Computed values

## ordered CdPb2I5.5Br0.5 (Pm, No. 6), at the lattice parameters of Sr2Pb4I11Br
DD-r²SCANH+SOC results
theoretical E_gap: 2.68 eV

## Yb3P6O6N8 (P-3, No. 147)
DFT-r2SCAN results
hull distance: 20 meV per atom
cohesive energy E_c: 5.22 eV/atom
ρ: 5.75 g/cm³
energy of formation including the spin-orbit interaction: -1.652 eV/atom

## SrIr4Sn6 (I-42m)
DFT-r2SCAN results
absorption cross section per particle volume (C_abs/V) for a small sphere immersed in water, 400 to 700 nm: 7.7 μm²/μm³
absorption cross section per particle volume (C_abs/V) for a small sphere immersed in water, 700 to 1350 nm: 4.2 μm²/μm³

## vacancy-ordered double perovskite rubidium hafnium chloride (Fm-3m, No. 225), Sc_Hf defect, site fraction 1/4
r²SCAN+D3(BJ)-ATM results
remark: doubtful
net spin magnetisation per cell: 0.500 Bohr magnetons
maximum atom-resolved spin moment: 0.053 Bohr magnetons

## Ba4RbSb3O (I4/mcm, No. 140)
DFT-HSE06 results
clamped-ion dielectric permittivity ε(∞): 6.73
refr. index: 2.59
refractive index anisotropy (Δn): 0.036
reflectance R (hν < E_g): 0.197
electronic dipole polarizability: 51.7 Å³ per formula unit

## Bi3O4At (P4/mmm, No. 123)
DFT-r2SCAN results
theoretical E_gap: 0.93 eV

## MgAlF5 (C2/c), (100) surface
DFT-r2SCAN results
γ_surf: 0.62 J m⁻²

## C10H20N6NiO8S2 (P-1)
r²SCAN+rVV10 results
hull distance: 154 meV per atom
cohesive energy E_c: 4.47 eV/atom
ρ: 1.90 g/cm³

## cadmium beryllium oxide Cd3BeO4 (Pmn21, No. 31), electron carriers
r²SCAN + spin-orbit coupling results
remark: The undoped crystal's own electrons and holes change the coefficient by 10 μV/K or more up to 10¹⁸ per cm³ at 900 K, and the second set's often at heavier doping and lower temperature too. Those values hang on the gap, and on giving electrons and holes the same relaxation time. r2SCAN usually makes a gap too narrow. HSE06 gives these bands a gap of 1.84 eV
thermopower at 600 K for a doping level of 1e+18 cm⁻³: -379 μV K⁻¹
thermopower at 600 K for a doping level of 1e+19 cm⁻³: -193 μV K⁻¹
thermopower at 600 K for a doping level of 1e+20 cm⁻³: -66 μV K⁻¹

## triclinic magnesium pyroborate, O_i defect
r²SCAN with HSE06 band edges results
zero-phonon energy for electron capture at a centre of charge -1: 4.08 eV
Franck–Condon relaxation energy on electron trapping by the -1 charge state: 2.19 eV
mean phonon energy E_ph for capture of an electron by the -1 charge state: 85 meV
Huang–Rhys factor (lower bound) for electron capture in the -1 charge state: 25.8
classical CC-diagram barrier to nonradiative electron trapping by a defect of charge -1: 0.40 eV
E_em (radiative e⁻ capture, initial charge -1): 1.88 eV

## titanium molybdenum boride TiMoB4 (Immm, No. 71)
DFT-r2SCAN results
E_form: -0.74 eV/atom

## molybdenum vanadium sulfide Mo3VS8 (Cmcm, No. 63)
DFT-HSE06 results
remark: doubtful: it includes the strain energy of another functional's geometry
E_form: -0.93 eV/atom

## Sc-Zn compound Sc5Zn (C2/m, No. 12)
DFT-r2SCAN results
atomic volume: 23.0 Å³/atom

## barium nickel titanium sulfide BaNiTiS3 (Cmcm, No. 63)
DFT-r2SCAN results
number of 5p electrons per barium atom in filled states: 6.0
occupied Ba 5p band centre relative to E_F: -13.68 eV
number of 3d electrons per nickel atom in filled states: 8.8
occupied Ni 3d band centre relative to E_F: -1.79 eV
number of 3d electrons per titanium atom in filled states: 2.8
occupied Ti 3d band centre relative to E_F: -3.17 eV

## manganese molybdenum nitride MnMoN2 (P63/mmc, No. 194)
DFT-r2SCAN results
hull distance: 0.0 meV per atom
cohesive energy E_c: 5.26 eV/atom
ρ: 7.45 g/cm³

## scandium tantalum rhodium boride Sc2TaRh5B2 (P4/mbm, No. 127)
DFT-r2SCAN results
E_form: -0.85 eV/atom

## CsYP2Se4S3 (C2)
r²SCAN+rVV10 results
hull distance: 41 meV per atom
cohesive energy E_c: 3.86 eV/atom
ρ: 3.66 g/cm³

## dicalcium germanide (Ca2Ge) (Fm-3m, No. 225), B_Ge defect
r²SCAN with HSE06 band edges results
transition level ε(+1/0) measured from the VBM: 0.47 eV
transition level ε(+1/0) measured down from the CBM: 0.56 eV
transition level ε(0/-1) measured from the VBM: 0.93 eV
transition level ε(0/-1) measured down from the CBM: 0.10 eV

## calcium gallate (CaGa2O4) (Pna21, No. 33)
DFT-r2SCAN results
maximum squared thickness-shear coupling factor: 5.8 %
maximum effective transverse piezoelectric stress constant of a clamped thin film: 0.38 C/m2
largest energy harvesting figure of merit e_31,f²/ε: 1.4 GPa

## Ca2SiS8O28 (P21/c, No. 14)
DFT-HSE06 results
theoretical E_gap: 7.29 eV

## rubidium potassium manganese oxide RbKMnO4 (Pnma, No. 62)
r²SCAN+U results
Curie temperature: 3.3 K
mean-field critical temperature: 5.4 K
Curie–Weiss temperature: 5.4 K
width of the magnon spectrum: 7.6 meV
quadratic spin-wave dispersion coefficient: 6.0 meV Å²
exchange stiffness: 0.02 pJ/m

## ReTlOCl4 (C2/m, No. 12)
r²SCAN+rVV10 results
E_form: -1.22 eV/atom

## AlSiP (P3m1, No. 156), temperature: 300, grain: 20
r²SCAN+rVV10 results
largest eigenvalue of κ_lat (r2SCAN, phonon BTE, T = 300 K): 93.62 W/m-K
average lattice thermal conductivity κ_L at room temperature without isotope scattering (Boltzmann transport equation, r2SCAN): 90.83 W/m-K
Γ_4ph/Γ_total of heat-carrying phonons at room temperature (r2SCAN, BTE): 7.8 %
cutoff MFP giving half of the total lattice thermal conductivity at room temperature by the BTE with the r2SCAN meta-GGA: 224.6 nm
lattice thermal conductivity κ_a at room temperature from r2SCAN BTE calculations: 93.62 W/m-K
component of the lattice thermal conductivity tensor along b at room temperature (DFT-r2SCAN, BTE): 93.62 W/m-K

## NiCuTe4 (P2/m)
MACE-MPA-0 (machine-learned potential) results
atomic volume: 24.2 Å³/atom

## V2FeRh (P4/mmm)
DFT-r2SCAN results
V_zz(V): 0.64 ×10²¹ V/m²
η_Q(V): 0.00
magnitude of the V quadrupole coupling constant: 0.799 MHz
V NQR frequency ν_NQR (highest line): 0.171 MHz
V_zz(Fe): 1.43 ×10²¹ V/m²
η_Q(Fe): 0.00

## InCrO3 (Pnma)
r²SCAN+U and HSE06 results
ε(0): 27.0

## calcium germanide Ca5Ge3 (I4/mcm, No. 140), holes
r²SCAN + spin-orbit coupling results
remark: The undoped crystal's own electrons and holes change the coefficient by 10 μV/K or more up to 10²¹ per cm³ at 300 K, up to 10²¹ at 600 K and up to 10²¹ at 900 K, and the second set's often at heavier doping and lower temperature too. Those values, of which some even have their sign reversed, hang on the overlap, and on giving electrons and holes the same relaxation time. r2SCAN can close a real gap. HSE06 gives these bands no gap
largest ratio of power factor to scattering time at room temperature: 2.7 ×10¹⁰ W/(m K² s)
largest ratio of power factor to scattering time at 600 K: 2.2 ×10¹⁰ W/(m K² s)
largest ratio of power factor to scattering time at 900 K: 0.28 ×10¹⁰ W/(m K² s)

## RaSr2OsO8 (P2/m, No. 10)
r²SCAN shifted to the HSE06 gap results
index of refraction along b at a wavelength of 589 nm: 2.42
n(589 nm, E ⊥ ab): 2.61
refractive index along the a axis at 589 nm: 3.04

## bixbyite In2O3 (Ia-3), F on O's site next to Hf on In's site
DFT-r2SCAN results
lowest energy found at a separation of 4.78 Å relative to the nearest-neighbor pair (charge state +2): -0.20 eV
lowest energy found at a separation of 4.98 Å relative to the nearest-neighbor pair (charge state +2): -0.22 eV

## iron chromium selenide FeCr2Se4 (C2/m, No. 12)
DFT-r2SCAN results
shortest Cr–Se distance: 2.51 Å
shortest Fe–Se distance: 2.56 Å

## ordered Hf0.5Ti1.5N (Amm2, No. 38)
DFT-r2SCAN results
theoretical E_gap: 0.00 eV

## VAl31Te18S30 (P1, No. 1), (010) surface
DFT-r2SCAN results
γ_surf: 0.38 J m⁻²